Computed values

Within r2SCAN with HSE06 band edges, interstitial H in LiTa3O8 (space group C2/c) (in the growth that favours it most) (remark: further charges may be stable) is found to have a formation energy in the +1 charge state with the Fermi level at the valence band maximum of -2.77 eV and a formation energy in the -1 charge state with the Fermi level at the valence band maximum of 6.43 eV. A vacancy on the N sublattice in Al5 C3 N1 (space group P6₃/mmc, no. 194) (under the most favorable growth conditions for the defect) was studied in r2SCAN with HSE06 band edges (remark: further charges may be stable), where its formation energy in the +1 charge state with the Fermi level at the valence band maximum equals -0.34 eV and its formation energy in the 0 charge state with the Fermi level at the valence band maximum equals 1.96 eV. Within r2SCAN with HSE06 band edges, a Ho dopant on a Cs site in β-Cs₂I₄O₁₁ (4e (0.37, 0.25, 0.43), μ_i from equilibrium with the host's decomposition phases) (remark: further charges may be stable) is found to have a formation energy in the +2 charge state with the Fermi level at the valence band maximum of -0.10 eV, a formation energy in the +1 charge state with the Fermi level at the valence band maximum of 2.65 eV and a formation energy in the 0 charge state with the Fermi level at the valence band maximum of 4.71 eV. A P dopant on a C site in 15R-SiC (space group R3m, no. 160) (3a site (0, 0, 0.32), most favorable growth conditions for the defect) was studied in r2SCAN with HSE06 band edges, where its formation energy in the +1 charge state with the Fermi level at the valence band maximum equals -0.07 eV and its formation energy in the 0 charge state with the Fermi level at the valence band maximum equals 2.74 eV. A Li dopant on a Cd site in wurtzite-stannite Cu₂CdGeS₄ (space group Pmn2₁, no. 31) (under the most favorable growth conditions for the defect) was studied in r2SCAN with HSE06 band edges, where its formation energy in the 0 charge state with the Fermi level at the valence band maximum equals 0.82 eV and its formation energy in the -1 charge state with the Fermi level at the valence band maximum equals 0.91 eV. A vacancy on the O sublattice in monoclinic Ga₂O₃ (most favourable growth environment for this defect, position 4i, (x, y, z) = (0.16, 0, 0.61)) was studied in r2SCAN with HSE06 band edges (remark: further charges may be stable), where its formation energy in the +2 charge state with the Fermi level at the valence band maximum equals -4.12 eV, its formation energy in the +1 charge state with the Fermi level at the valence band maximum equals -1.16 eV and its formation energy in the 0 charge state with the Fermi level at the valence band maximum equals 1.47 eV. A vacancy on the Cu sublattice in Cu2 Hf1 Se3 (space group C2/m, no. 12) (most favourable growth environment for this defect, position 4i, (x, y, z) = (0.29, 0, 0.56)) was studied in r2SCAN with HSE06 band edges, where its formation energy in the 0 charge state with the Fermi level at the valence band maximum equals 0.58 eV and its formation energy in the -1 charge state with the Fermi level at the valence band maximum equals 0.62 eV. A vanadium dopant on a Ga site in Ga1 In1 O4 Zn1 (space group R3m, no. 160) (under the most favorable growth conditions for the defect) was studied in r2SCAN with HSE06 band edges, where its formation energy in the +2 charge state with the Fermi level at the valence band maximum equals -3.67 eV. Within r2SCAN with HSE06 band edges, Ni vacancy in half-Heusler ScNiBi (space group F-43m) (in the growth that favours it most) is found to have a formation energy in the 0 charge state with the Fermi level at the valence band maximum of 0.37 eV. Within r2SCAN with HSE06 band edges, Co on Be's site in Be5Te3Se2 (space group I-4m2) (site 4e at 0 0 0.2, in the growth that favours it most) (remark: further charges may be stable) is found to have a formation energy in the +2 charge state with the Fermi level at the valence band maximum of 1.34 eV, a formation energy in the +1 charge state with the Fermi level at the valence band maximum of 0.70 eV, a formation energy in the 0 charge state with the Fermi level at the valence band maximum of 0.51 eV, a formation energy in the -1 charge state with the Fermi level at the valence band maximum of 2.29 eV and a formation energy in the -2 charge state with the Fermi level at the valence band maximum of 5.70 eV. Interstitial H in GaNbO4 (space group C2/m) (in the growth that favours it most) was studied in r2SCAN with HSE06 band edges (remark: further charges may be stable), where its formation energy in the +1 charge state with the Fermi level at the valence band maximum equals -2.46 eV, its formation energy in the 0 charge state with the Fermi level at the valence band maximum equals 1.80 eV and its formation energy in the -1 charge state with the Fermi level at the valence band maximum equals 5.99 eV. A Sb dopant on a Ge site in yavapaiite-type BaGe(PO₄)₂ (space group C2/m, no. 12) (under the most favorable growth conditions for the defect) was studied in r2SCAN with HSE06 band edges, where its formation energy in the +1 charge state with the Fermi level at the valence band maximum equals -2.84 eV, its formation energy in the 0 charge state with the Fermi level at the valence band maximum equals 1.35 eV and its formation energy in the -1 charge state with the Fermi level at the valence band maximum equals 4.85 eV. Within r2SCAN with HSE06 band edges, a vacancy on the K sublattice in H6 K2 O6 Pb1 (space group R3̄, no. 148) (host decomposition products as atomic reservoirs) (remark: further charges may be stable) is found to have a formation energy in the 0 charge state with the Fermi level at the valence band maximum of 2.37 eV and a formation energy in the -1 charge state with the Fermi level at the valence band maximum of 3.91 eV. Within r2SCAN with HSE06 band edges, Cu vacancy in stannite Cu2ZnGeSe4 (space group I-42m) (in the growth that favours it most) is found to have a formation energy in the 0 charge state with the Fermi level at the valence band maximum of 0.60 eV and a formation energy in the -1 charge state with the Fermi level at the valence band maximum of 0.64 eV. A Zr dopant on a Ho site in Cu1 Ho1 S2 (space group Pnma, no. 62) (under the most favorable growth conditions for the defect) was studied in r2SCAN with HSE06 band edges (remark: further charges may be stable), where its formation energy in the +1 charge state with the Fermi level at the valence band maximum equals -0.83 eV, its formation energy in the 0 charge state with the Fermi level at the valence band maximum equals 0.95 eV, its formation energy in the -1 charge state with the Fermi level at the valence band maximum equals 3.59 eV, its formation energy in the -2 charge state with the Fermi level at the valence band maximum equals 6.39 eV and its formation energy in the -3 charge state with the Fermi level at the valence band maximum equals 9.48 eV. Within r2SCAN+rVV10 with HSE06 band edges, a C dopant on an O site in O1 Sn1 (space group Pmn2₁, no. 31) (under the most favorable growth conditions for the defect) is found to have a formation energy in the +4 charge state with the Fermi level at the valence band maximum of 2.81 eV, a formation energy in the +3 charge state with the Fermi level at the valence band maximum of 2.74 eV, a formation energy in the +2 charge state with the Fermi level at the valence band maximum of 2.96 eV, a formation energy in the +1 charge state with the Fermi level at the valence band maximum of 3.48 eV, a formation energy in the 0 charge state with the Fermi level at the valence band maximum of 4.12 eV and a formation energy in the -1 charge state with the Fermi level at the valence band maximum of 4.79 eV.